* ordered HgTe₀.₂₅Se₀.₇₅ (space group R3m, #160): r2SCAN+rVV10 calculated bandgap energy 0.00 eV
* Lu₄O₉Sr₃ (space group R3, #146): DFT-r2SCAN calculated bandgap energy 3.81 eV
* Li2Cu2Br5 (space group P-1): DFT-HSE06 calculated bandgap energy 0.71 eV
* As₂Mg₂Zn (space group P3m1, #156): r2SCAN+rVV10 calculated bandgap energy 0.94 eV
* Ag₂Y (space group I4/mmm, #139): LDA (VWN) calculated bandgap energy 0.00 eV
* Ag₂Au₄In (space group Cm, #8): HISS calculated bandgap energy 0.00 eV
* Au2SiSb (space group R3m): HISS+SOC calculated bandgap energy 0.00 eV
* Na₂O₆TeTi (space group Fm-3m, #225): DFT-HSE06 calculated bandgap energy 3.56 eV
* AuLa₂Pt (space group Pmc2₁, #26): DFT-HSE06 calculated bandgap energy 0.00 eV
* FrKPo4 (space group P4/mmm): DFT-HSE06 calculated bandgap energy 0.00 eV
* Ba₂Ge₂Se₅ (space group Pnma, #62): DFT-HSE06 calculated bandgap energy 2.01 eV
* CuIr, (110)-oriented slab, thickness ≈ 8 Å, indexed as {110} in the underlying tetragonal cell, Ni substituted for the outermost Cu: DFT-HSE06 calculated bandgap energy 0.00 eV